## Fe3Ni6Zn in P21/m
r2SCAN results
magnetic moment on the zinc atom: -0.04 Bohr magnetons

## C13H10IN3O7 in P-1
r2SCAN+rVV10 results
n(C 2p) per atom summed over filled states: 2.6
VBM-referenced center of mass of the occupied C 2p partial DOS: -5.12 eV
n(H 1s) per atom summed over filled states: 0.6
VBM-referenced center of mass of the occupied H 1s partial DOS: -6.60 eV
n(O 2p) per atom summed over filled states: 4.5
VBM-referenced center of mass of the occupied O 2p partial DOS: -3.91 eV

## stack of two NbSe2I2 monolayers
r2SCAN+rVV10 results
out-of-plane interlayer stiffness: 35.9 GPa/nm
tangential stiffness: 8.3 GPa/nm
interlayer distance between facing atomic planes: 2.639 angstrom

## CaGa2Bi2 in R-3m
r2SCAN+rVV10 results
avg. Bader vol. (Ca): 15.9 Å^3
avg. Bader vol. (Ga): 22.5 Å^3
avg. Bader vol. (Bi): 43.2 Å^3

## Zr3S3SeTe2 in P31m
rVV10 results
min. optical phonon freq. at Γ (imag. as negative): 68.86 cm^-1

## HgPbF6 in R-3
AM05 results
remark: without LO-TO splitting
highest Γ-point phonon frequency: 494 cm^-1

## Ag2CdSiTe2Se2 in C2
HSE06 + SOC results
intrinsic Seebeck coefficient at 600 K: -700 μV/K
intrinsic Seebeck coefficient at 900 K: -462 μV/K

## ordered ZnS0.75Se0.25 in P-4m2, pressure: 4 GPa
Stillinger-Weber (force field) results
min. optical phonon freq. at Γ (imag. as negative): 90.04 cm^-1

## C32H28CuN4O8 in P-1
r2SCAN+rVV10 results
n(C 2p) per atom summed over filled states: 2.6
VBM-referenced center of mass of the occupied C 2p partial DOS: -5.43 eV
n(O 2p) per atom summed over filled states: 4.4
VBM-referenced center of mass of the occupied O 2p partial DOS: -4.66 eV

## CoSi2(111)/Pt(111) interface
r2SCAN+rVV10 results
work of separation: 4.30 J/m^2
shortest interfacial contact distance: 2.27 angstrom
contact potential difference: -0.640 eV

## ordered Ba1.5Sr0.5PN3 in P-3m1
r2SCAN results
remark: has imaginary modes
largest imaginary phonon frequency: -71 cm^-1
highest lattice vibrational frequency: 1153 cm^-1
maximum longitudinal phonon frequency at the Gamma point: 1147 cm^-1

## dehydroxylated pyrophyllite (Al2Si4O11), neutral vacancy on the O sublattice, Wyckoff 1a, (x, y, z) = (0, 0, 0), O-rich chemical potentials
r2SCAN+rVV10 results
ΔE_f without atomic relaxation: 6.69 eV
change in total magnetic moment: 0.0 Bohr magnetons